DFT results

[Boltzmann equation in PET-MAD (on a structure that the potential relaxed and DFT didn't)] CsLaHf2S6 in C2/m, temperature: 300: Λ at κ_cum/κ_L = 0.5 (MLP-based phonon BTE, 300 K) = 6.7 nm
[Boltzmann equation in PET-MAD (on a structure that the potential relaxed and DFT didn't)] barium platinum sulfide BaPtS2 in Cmcm, no. 63, temperature: 300: Λ at κ_cum/κ_L = 0.5 (MLP-based phonon BTE, 300 K) = 7.3 nm
[Boltzmann equation in PET-MAD (on a structure that the potential relaxed and DFT didn't)] KSb(PO4)2 in R-3, temperature: 300: Λ at κ_cum/κ_L = 0.5 (MLP-based phonon BTE, 300 K) = 10.7 nm
[Boltzmann equation in PET-MAD (on a structure that the potential relaxed and DFT didn't)] strontium zinc phosphide SrZn2P2 in P-3m1, no. 164, temperature: 300, grain: 50: Λ at κ_cum/κ_L = 0.5 (MLP-based phonon BTE, 300 K) = 50.3 nm, direction-averaged κ_L for 50 nm grains at room temperature from the phonon BTE with an MLIP = 4.6 W m-1 K-1
[Boltzmann equation in PET-OMat, on a structure that the potential relaxed and DFT didn't] vanadium oxide V2O5 in C2/m, no. 12, temperature: 300: Λ at κ_cum/κ_L = 0.5 (MLP-based phonon BTE, 300 K) = 5.4 nm
[Boltzmann equation in PET-MAD (on a structure that the potential relaxed and DFT didn't)] sodium titanium nitride Na2TiN2 in C2/c, no. 15, temperature: 300: Λ at κ_cum/κ_L = 0.5 (MLP-based phonon BTE, 300 K) = 8.0 nm
[Boltzmann equation in PET-OMAD (on a structure that the potential relaxed and DFT didn't)] palladium oxide PdO2 in Pnnm, no. 58, temperature: 300: Λ at κ_cum/κ_L = 0.5 (MLP-based phonon BTE, 300 K) = 62.3 nm
[Boltzmann equation in PET-MAD, on a structure that the potential relaxed and DFT didn't] sodium cobalt gold oxide NaCo2AuO4 in P-6m2, no. 187, temperature: 300: Λ at κ_cum/κ_L = 0.5 (MLP-based phonon BTE, 300 K) = 34.0 nm